Computed values

r2SCAN gives B2 YbZn a ħΩ_p of 4.4 eV, an rms Fermi velocity √⟨v_F²⟩ of 0.44 ×10⁶ m/s, a ħω_ln of 10 meV, a λ-weighted rms phonon frequency √⟨ω²⟩ of 12 meV, an Eliashberg function moment 2∫ω α²F(ω) dω of 22 meV² and an energy below which phonons contribute 50% of the EPC constant λ of 12 meV.
PBEsol + SOC gives Ni3Sn4 in C2/m a ħΩ_p of 4.9 eV, an rms Fermi velocity √⟨v_F²⟩ of 0.64 ×10⁶ m/s, a ħω_ln of 14 meV, a λ-weighted rms phonon frequency √⟨ω²⟩ of 16 meV, an Eliashberg function moment 2∫ω α²F(ω) dω of 67 meV² and an energy below which phonons contribute 50% of the EPC constant λ of 15 meV.
r2SCAN gives ordered Hf₀.₅Ti₀.₅B₂ in P6/mmm a ħΩ_p of 4.2 eV, an rms Fermi velocity √⟨v_F²⟩ of 0.74 ×10⁶ m/s, a ħω_ln of 46 meV, a λ-weighted rms phonon frequency √⟨ω²⟩ of 60 meV, an Eliashberg function moment 2∫ω α²F(ω) dω of 440 meV² and an energy below which phonons contribute 50% of the EPC constant λ of 40 meV.
r2SCAN gives Hf₂S (dihafnium sulfide) in P-3m1 a ħΩ_p of 3.5 eV, an rms Fermi velocity √⟨v_F²⟩ of 0.62 ×10⁶ m/s, an electronic density of states N(EF) for both spin directions of 0.23 per eV per atom, an electron-phonon coupling strength of 0.21, a transport EPC parameter of 0.24 and a phonon energy at which the cumulative transport electron-phonon coupling reaches half its total of 15 meV.
r2SCAN predicts that Heusler Cu₂InTi has a ħΩ_p of 4.5 eV, an rms Fermi velocity √⟨v_F²⟩ of 0.50 ×10⁶ m/s, an electronic density of states N(EF) for both spin directions of 0.46 per eV per atom, an electron-phonon coupling strength of 0.28, a transport EPC parameter of 0.32 and a phonon energy at which the cumulative transport electron-phonon coupling reaches half its total of 14 meV.
r2SCAN gives CaPd₅ intermetallic in P6/mmm a plasma frequency along the a axis of 4.6 eV and a ħω_p,c of 5.7 eV.
r2SCAN gives ErZnGa intermetallic in P6₃mc a ħΩ_p of 2.6 eV, an rms Fermi velocity √⟨v_F²⟩ of 0.68 ×10⁶ m/s, an electronic density of states N(EF) for both spin directions of 0.11 per eV per atom, an electron-phonon coupling strength of 0.10, a transport EPC parameter of 0.10 and a phonon energy at which the cumulative transport electron-phonon coupling reaches half its total of 16 meV.
r2SCAN gives Y₂NiCu₃Ga₄ intermetallic in P-4m2 a plasma frequency along the a axis of 5.7 eV and a ħω_p,c of 4.1 eV.
r2SCAN predicts that Pd2Zn in Pnma has a plasma frequency along the a axis of 5.0 eV, an ωp (E ∥ b) of 3.9 eV and a ħω_p,c of 5.0 eV.
r2SCAN gives Ag2Al5 in R-3m a plasma frequency along the a axis of 8.2 eV and a ħω_p,c of 7.6 eV.
PBEsol + SOC predicts that Ti₃Mn₂Pt intermetallic in P4/mmm has a ħΩ_p of 3.1 eV, an rms Fermi velocity √⟨v_F²⟩ of 0.33 ×10⁶ m/s, a ħω_ln of 21 meV, a λ-weighted rms phonon frequency √⟨ω²⟩ of 25 meV, an Eliashberg function moment 2∫ω α²F(ω) dω of 180 meV² and an energy below which phonons contribute 50% of the EPC constant λ of 25 meV.
r2SCAN gives YNi4Al in Cmmm a ħΩ_p of 4.0 eV, an rms Fermi velocity √⟨v_F²⟩ of 0.41 ×10⁶ m/s, a ħω_ln of 19 meV, a λ-weighted rms phonon frequency √⟨ω²⟩ of 22 meV, an Eliashberg function moment 2∫ω α²F(ω) dω of 86 meV² and an energy below which phonons contribute 50% of the EPC constant λ of 18 meV.
r2SCAN predicts that MgCu2-type Al₂Sr in Fd-3m has a ħΩ_p of 5.3 eV, an rms Fermi velocity √⟨v_F²⟩ of 0.76 ×10⁶ m/s, an electronic density of states N(EF) for both spin directions of 0.45 per eV per atom, an electron-phonon coupling strength of 0.44, a transport EPC parameter of 0.44 and a phonon energy at which the cumulative transport electron-phonon coupling reaches half its total of 24 meV.
r2SCAN gives Os (osmium) in P6₃/mmc a plasma frequency along the a axis of 8.1 eV and a ħω_p,c of 9.6 eV.
r2SCAN predicts that hafnium nickel silicide (HfNi₂Si₂) in I4/mmm has a plasma frequency along the a axis of 4.8 eV and a ħω_p,c of 6.7 eV.
r2SCAN predicts that Hf2Ni in I4/mcm has a plasma frequency along the a axis of 1.9 eV and a ħω_p,c of 2.2 eV.
r2SCAN predicts that D022 Pd₃Ta has a ħΩ_p of 4.6 eV, an rms Fermi velocity √⟨v_F²⟩ of 0.61 ×10⁶ m/s, an electronic density of states N(EF) for both spin directions of 0.33 per eV per atom, an electron-phonon coupling strength of 0.18, a transport EPC parameter of 0.18 and a phonon energy at which the cumulative transport electron-phonon coupling reaches half its total of 15 meV.
r2SCAN predicts that RhSn in P213 has a ħΩ_p of 1.9 eV, an rms Fermi velocity √⟨v_F²⟩ of 0.32 ×10⁶ m/s, a ħω_ln of 14 meV, a λ-weighted rms phonon frequency √⟨ω²⟩ of 16 meV, an Eliashberg function moment 2∫ω α²F(ω) dω of 40 meV² and an energy below which phonons contribute 50% of the EPC constant λ of 15 meV.
r2SCAN predicts that KAu₅ intermetallic in P6/mmm has a ħΩ_p of 5.6 eV, an rms Fermi velocity √⟨v_F²⟩ of 1.07 ×10⁶ m/s, an electronic density of states N(EF) for both spin directions of 0.22 per eV per atom, an electron-phonon coupling strength of 0.31, a transport EPC parameter of 0.29 and a phonon energy at which the cumulative transport electron-phonon coupling reaches half its total of 6.8 meV.
r2SCAN gives L12 Tl₃Tm a ħΩ_p of 6.8 eV, an rms Fermi velocity √⟨v_F²⟩ of 0.98 ×10⁶ m/s, a ħω_ln of 6.6 meV, a λ-weighted rms phonon frequency √⟨ω²⟩ of 7.7 meV, an Eliashberg function moment 2∫ω α²F(ω) dω of 39 meV² and an energy below which phonons contribute 50% of the EPC constant λ of 6.8 meV.
r2SCAN predicts that Ca2Ir2Cu in Immm has a ħΩ_p of 4.5 eV, an rms Fermi velocity √⟨v_F²⟩ of 0.68 ×10⁶ m/s, a ħω_ln of 13 meV, a λ-weighted rms phonon frequency √⟨ω²⟩ of 14 meV, an Eliashberg function moment 2∫ω α²F(ω) dω of 52 meV² and an energy below which phonons contribute 50% of the EPC constant λ of 12 meV.
PBEsol + SOC gives Sc3Sb2Te in Immm a ħΩ_p of 3.8 eV, an rms Fermi velocity √⟨v_F²⟩ of 0.60 ×10⁶ m/s, a ħω_ln of 17 meV, a λ-weighted rms phonon frequency √⟨ω²⟩ of 20 meV, an Eliashberg function moment 2∫ω α²F(ω) dω of 85 meV² and an energy below which phonons contribute 50% of the EPC constant λ of 22 meV.
r2SCAN predicts that MgZn2-type Re₂Sc has a plasma frequency along the a axis of 4.0 eV and a ħω_p,c of 4.8 eV.
r2SCAN gives CaPdPb intermetallic in P-62m a plasma frequency along the a axis of 3.4 eV and a ħω_p,c of 4.3 eV.